crystal, space group, method, result
CoNa6S4, No. 186, r²SCAN, mean on-site force constant Φii of Na 39 N/m; mean on-site force constant Φii of Co 129 N/m; mean on-site force constant Φii of S 86 N/m
C8H6O6Pb, P-1, r2SCAN+rVV10, mean on-site force constant Φii of Pb 93 N/m; mean on-site force constant Φii of H 235 N/m; mean on-site force constant Φii of C 800 N/m; mean on-site force constant Φii of O 434 N/m
Cl3Re, No. 166, r2SCAN+rVV10, mean on-site force constant Φii of Re 483 N/m; mean on-site force constant Φii of Cl 119 N/m
BrCsF6, No. 148, r²SCAN, mean on-site force constant Φii of Cs 28 N/m; mean on-site force constant Φii of Br 614 N/m; mean on-site force constant Φii of F 91 N/m
Cu6NbS8Ta, No. 115, r²SCAN, mean on-site force constant Φii of Cu 75 N/m; mean on-site force constant Φii of Ta 451 N/m; mean on-site force constant Φii of Nb 429 N/m; mean on-site force constant Φii of S 160 N/m
MgZrSe3, P21/m, r2SCAN+rVV10, mean on-site force constant Φii of Mg 72 N/m; mean on-site force constant Φii of Zr 150 N/m; mean on-site force constant Φii of Se 108 N/m
AgBaBi, No. 194, r2SCAN+rVV10, mean on-site force constant Φii of Ba 50 N/m; mean on-site force constant Φii of Ag 53 N/m; mean on-site force constant Φii of Bi 85 N/m
F6TiZn, No. 148, r²SCAN, mean on-site force constant Φii of Zn 169 N/m; mean on-site force constant Φii of Ti 491 N/m; mean on-site force constant Φii of F 134 N/m
CaZn2, No. 74, r²SCAN, mean on-site force constant Φii of Ca 62 N/m; mean on-site force constant Φii of Zn 60 N/m
BK3S3, No. 14, r2SCAN+rVV10, mean on-site force constant Φii of K 34 N/m; mean on-site force constant Φii of B 280 N/m; mean on-site force constant Φii of S 137 N/m
MnO3S, No. 148, r2SCAN+U, mean on-site force constant Φii of Mn 119 N/m; mean on-site force constant Φii of S 677 N/m; mean on-site force constant Φii of O 269 N/m
L10 CuNi, -, r²SCAN, mean on-site force constant Φii of Ni 139 N/m; mean on-site force constant Φii of Cu 151 N/m
Ba3O9PtRuY, No. 12, r²SCAN, mean on-site force constant Φii of Ba 76 N/m; mean on-site force constant Φii of Y 270 N/m; mean on-site force constant Φii of Pt 679 N/m; mean on-site force constant Φii of Ru 568 N/m; mean on-site force constant Φii of O 180 N/m
K2S3Si, No. 12, r2SCAN+rVV10, mean on-site force constant Φii of K 30 N/m; mean on-site force constant Φii of Si 312 N/m; mean on-site force constant Φii of S 137 N/m
CdHgS2, No. 156, r2SCAN+rVV10, mean on-site force constant Φii of Hg 70 N/m; mean on-site force constant Φii of Cd 96 N/m; mean on-site force constant Φii of S 121 N/m
CaH4O4P2, No. 15, r2SCAN+rVV10, mean on-site force constant Φii of Ca 150 N/m; mean on-site force constant Φii of H 148 N/m; mean on-site force constant Φii of P 912 N/m; mean on-site force constant Φii of O 341 N/m
YNbRh2Bi2, Pmn21, r²SCAN, mean on-site force constant Φii of Y 138 N/m; mean on-site force constant Φii of Nb 171 N/m; mean on-site force constant Φii of Rh 161 N/m; mean on-site force constant Φii of Bi 162 N/m
Br6SrTh, No. 51, r2SCAN+rVV10, mean on-site force constant Φii of Sr 66 N/m; mean on-site force constant Φii of Th 141 N/m; mean on-site force constant Φii of Br 65 N/m
Ti, No. 191, r²SCAN, mean on-site force constant Φii of Ti 112 N/m
NbSe3, P21/m, r2SCAN+rVV10, mean on-site force constant Φii of Nb 240 N/m; mean on-site force constant Φii of Se 137 N/m
SrGeRuO5, C2/c, r²SCAN, mean on-site force constant Φii of Sr 121 N/m; mean on-site force constant Φii of Ge 547 N/m; mean on-site force constant Φii of Ru 498 N/m; mean on-site force constant Φii of O 237 N/m
CoO14S2Te2Y2, No. 2, r2SCAN+U, mean on-site force constant Φii of Y 203 N/m; mean on-site force constant Φii of Co 192 N/m; mean on-site force constant Φii of Te 491 N/m; mean on-site force constant Φii of S 1233 N/m; mean on-site force constant Φii of O 302 N/m
AgBi5Te8, No. 216, r2SCAN+rVV10, mean on-site force constant Φii of Ag 37 N/m; mean on-site force constant Φii of Bi 75 N/m; mean on-site force constant Φii of Te 67 N/m